Calculated properties

[DFT (r2SCAN)] Mg₂Pt₉Sb (space group No. 123): unit cell volume (Z = 1) = 187.3 Å³, volume per atom = 15.61 Å³
[DFT (r2SCAN)] Pb₂Sn₄Zn₂SeS₇ (space group No. 1): unit cell volume (16 atoms) = 414.4 Å³
[optB88-vdW] CuGaBr₄ (space group No. 82) (remark: doubtful: it relaxed to a cell whose proportions differ from the given one's by over 8%): unit cell volume (12 atoms) = 343.4 Å³, volume per atom = 28.62 Å³
[TPSS] TiWPtAl (space group No. 99): unit cell volume = 60.88 Å³, number of formula units Z = 1
[PET-OMat-S (machine-learned potential)] ScCoZn (space group Imma): unit cell volume = 180.4 Å³, number of atoms in the cell = 12
[GAM] YMnPdGe₂ (space group No. 119): unit cell volume (10 atoms) = 186.6 Å³
[SevenNet-0 (machine-learned potential)] MnO (space group No. 166) (remark: doubtful): unit cell volume (hexagonal axes, Z = 3) = 68.60 Å³
[DFT (r2SCAN)] Mo₃Ru (space group No. 123): unit cell volume (4 atoms) = 61.00 Å³
[DFT-LDA] ScSi₂NbO₈ (space group No. 119): unit cell volume = 246.0 Å³, number of formula units Z = 2
[MACE-MPA-0 (machine-learned potential)] monoclinic Ga₂O₃: unit cell volume (20 atoms) = 218.6 Å³
[DFT (PBEsol)] Hf₃TiRh₄Si₄ (space group No. 6): unit cell volume = 181.1 Å³, number of formula units Z = 1
[DFT (PBEsol)] DyCuOSe (space group No. 129) (remark: not the ground state): unit cell volume = 126.4 Å³, number of atoms in the cell = 8
[EAM (force field)] CoAu5 (space group C2/m): unit cell volume = 192.1 Å³, number of formula units Z = 2
[DFT (r2SCAN)] bcc In: unit cell volume = 53.14 Å³, number of atoms in the cell = 2, volume per atom = 26.57 Å³
[DFT (r2SCAN)] EuFCl (space group P4/nmm): unit cell volume (6 atoms) = 116.5 Å³
[DFT (r2SCAN)] Sn₂Cd₂SeTe₃ (space group No. 65): unit cell volume = 460.1 Å³, number of formula units Z = 2, volume per atom = 28.76 Å³
[DFT (PBEsol)] Co₃Cu₅ (space group No. 25): unit cell volume (8 atoms) = 87.81 Å³
[DFT (r2SCAN)] Cs2WBr6 (space group I4/mmm): unit cell volume (18 atoms) = 641.7 Å³
[DFT (PBEsol)] LiNbS₃ (space group No. 12): unit cell volume (20 atoms) = 377.3 Å³
[EAM (force field)] TiMoCo6 (space group P-6m2): unit cell volume (8 atoms) = 99.04 Å³
[MACE-MPA-0 (machine-learned potential)] MgHf₂O₅ (space group No. 63): unit cell volume = 434.2 Å³, number of formula units Z = 4, volume per atom = 13.57 Å³
[DFT (PBEsol)] MgZn₄Se₂Te₃ (space group No. 119): unit cell volume = 529.1 Å³, number of atoms in the cell = 20
[DFT (PBE)] PbSnS₂ (space group No. 166): unit cell volume (hexagonal axes, 12 atoms) = 312.6 Å³, volume per atom = 26.05 Å³
[PET-OMat-S (machine-learned potential)] Ga₂Al₂PSbAs₂ (space group No. 6): unit cell volume = 195.2 Å³, number of formula units Z = 1
[HSE06+D3] C20H18O2N4 (space group C2/m): unit cell volume = 875.6 Å³, number of atoms in the cell = 88
[DFT (r2SCAN)] Zr₄BN₃ (space group No. 221): unit cell volume (Z = 1) = 101.0 Å³
[r2SCAN+rVV10] Au₃Ge₅P₆ (space group No. 217): unit cell volume (56 atoms) = 1080 Å³
[DFT (PBE)] SiO2 (space group Cc): unit cell volume (24 atoms) = 379.4 Å³, volume per atom = 15.81 Å³
[r2SCAN+rVV10] InTeS (space group No. 14): unit cell volume (Z = 4) = 331.3 Å³
[PET-OMat-S (machine-learned potential)] TiPtAl2 (space group Pmc21): unit cell volume = 124.6 Å³, number of formula units Z = 2
[DFT (r2SCAN)] MnSbO₄ (space group No. 13): unit cell volume (12 atoms) = 131.2 Å³
[DFT (r2SCAN)] K2ZnCdSTe2 (space group Cm): unit cell volume (Z = 2) = 443.7 Å³